Calculated properties

With PET-OMat-S+D3(BJ) (machine-learned potential), we obtain for ordered Mg0.5Zn0.5Te [P3m1, no. 156] a cell volume (4 atoms) of 122.5 Å³.
With PET-OMat-S (machine-learned potential), we obtain for Ir1 Nb1 Si1 [F-43m, no. 216] a volume of the conventional unit cell of 211.2 Å³, a number of atoms in the cell of 12 and a volume per atom of 17.60 Å³.
With r2SCAN+rVV10, we obtain for NaPa2Cl11 [Ibam] a cell volume V (Z = 4) of 1943 Å³.
With rigid-ion Morse (force field), we obtain for O8 Si2 Sn1 Ti1 [P3m1, no. 156] a cell volume of 255.0 Å³ and a number of formula units Z of 1.
With HSE06 hybrid DFT, we obtain for Al2 As1 In2 Sb3 [C2, no. 5] a conventional cell volume of 483.9 Å³ and a number of formula units Z of 2.
With DFT (PBE), we obtain for Hf1 N3 V1 Zr1 [Imm2, no. 44] a unit cell volume of 135.8 Å³, a number of formula units Z of 2 and a volume per atom of 11.32 Å³.
With r2SCAN meta-GGA, we obtain for Mn1 Os3 [P-6m2, no. 187] a unit-cell volume of 55.88 Å³ and a number of atoms in the cell of 4.
Calculations on Fe1 Mn2 Pt1 [F-43m, no. 216] with SevenNet-0 (machine-learned potential) yield a cell volume V (16 atoms) of 217.6 Å³ and a volume per atom of 13.60 Å³.
With r2SCAN meta-GGA, we obtain for Mg2 Pt3 Sc1 [P4/mmm, no. 123] a cell volume V of 97.62 Å³, a number of formula units Z of 1 and a volume per atom of 16.27 Å³.
With r2SCAN+rVV10, we obtain for Cu1 S1 Sc2 [Cmcm, no. 63] a cell volume of 281.1 Å³ and a number of atoms in the cell of 16.
With HSEsol+SOC, we obtain for TiMoZn4 [P4/mmm] a volume of the unit cell (Z = 1) of 85.72 Å³ and a volume per atom of 14.29 Å³.
Calculations on β-gadolinium dihydride with r2SCAN meta-GGA yield a unit cell volume of 147.7 Å³ and a number of formula units Z of 4.